Computed values

PBEsol run on AlB2-type chromium diboride (P6/mmm) finished: conventional cell volume = 22.12 Å³, number of atoms in the cell = 3, volume per atom = 7.375 Å³
r2SCAN run on Cd₂PaNpO₈ (Cmmm) finished: unit cell volume = 345.6 Å³, number of atoms in the cell = 24
PBEsol run on magnesium sulfide (P6₃mc) finished: conventional cell volume (12 atoms) = 270.3 Å³
r²SCAN+rVV10 run on LaSi₃Ge₂ (Imm2) finished: cell volume V (Z = 2) = 233.5 Å³